First-principles data

## CoN2Se2 [C2/m]
r2SCAN+rVV10 results
energy above hull: 89 meV/atom
cohesive energy: 4.14 eV/atom
states at Fermi level: 0.40 per eV per atom
unenhanced Sommerfeld coefficient: 4.75 mJ/(mol K²)
density: 4.28 g/cm³

## a-BC:H (25 at.% B, 48 at.% C and 27 at.% H, 2.213 g/cm3)
r2SCAN+rVV10 results
remark: a learned potential made the glass; the glass is under strong stress
vibrational entropy at 300 K: 0.636 k_B per atom
zero-point energy: 191 meV/atom

## orthorhombic intermetallic MnFe3Co2Ni2 [Amm2], at p = 5 GPa
PBEsol+DMFT results
electronic heat capacity coefficient γ: 131.28 mJ/(mol K²)

## cubic intermetallic LiMoRuGa [F-43m]
r²SCAN results
energy above hull: 0.0 meV/atom
cohesive energy: 4.35 eV/atom
states at Fermi level: 0.05 per eV per atom
unenhanced Sommerfeld coefficient: 0.52 mJ/(mol K²)
density: 8.40 g/cm³

## monoclinic Sm2MoO6
r²SCAN results
isochoric heat capacity (50 K): 31.5 J/(mol K)
isochoric heat capacity (100 K): 79.2 J/(mol K)
isochoric heat capacity (200 K): 141.3 J/(mol K)
isochoric heat capacity (298 K): 172.8 J/(mol K)
isochoric heat capacity (600 K): 207.9 J/(mol K)
isochoric heat capacity (1000 K): 217.8 J/(mol K)

## triclinic intermetallic Sc13Al2 [P-1]
r²SCAN results
energy above hull: 117 meV/atom
cohesive energy: 4.01 eV/atom
states at Fermi level: 0.98 per eV per atom
unenhanced Sommerfeld coefficient: 34.8 mJ/(mol K²)
density: 2.98 g/cm³

## Ca2Rh4Ge3Sb [P-4m2]
r²SCAN results
energy above hull: 89 meV/atom
cohesive energy: 4.77 eV/atom
states at Fermi level: 0.46 per eV per atom
unenhanced Sommerfeld coefficient: 10.8 mJ/(mol K²)
density: 7.41 g/cm³
formation energy with spin-orbit coupling: -0.752 eV/atom

## orthorhombic Ru2Si3
r2SCAN, harmonic, at constant volume results
harmonic heat capacity at 298 K by r2SCAN: 106.0 J/(mol K)